First-principles data

AlInPt<sub>2</sub>Mg<sub>4</sub> in P-6m2, hexagonal
functional: r2SCAN meta-GGA
unit cell volume: 149.6 Å³
number of atoms in the cell: 8

LuSe<sub>2</sub> in C2/m, monoclinic
functional: GGA-PBEsol
cell volume (12 atoms): 292.1 Å³
volume per atom: 24.34 Å³

Cu<sub>2</sub>KRbSe<sub>2</sub> in P-3m1, trigonal
functional: GGA-PBEsol
unit cell volume: 147.0 Å³
number of formula units Z: 1
volume per atom: 24.50 Å³

MgSc2SnO6 in R3
functional: DFT-LDA
cell volume (hexagonal axes, Z = 3): 337.7 Å³

Co<sub>2</sub>AgSeCl<sub>3</sub> in P222<sub>1</sub>, orthorhombic
functional: r2SCAN meta-GGA
cell volume V: 359.8 Å³
number of atoms in the cell: 14

BiZnV in I4/mmm, tetragonal
functional: r2SCAN-L
volume of the conventional unit cell: 233.2 Å³
number of formula units Z: 4

Mg5PdAg4 in P4/mmm
functional: GGA-PBEsol
cell volume: 172.4 Å³
number of atoms in the cell: 10
volume per atom: 17.24 Å³

TaN in P6<sub>3</sub>/mmc, hexagonal
functional: GGA-PBEsol
unit-cell volume (4 atoms): 42.48 Å³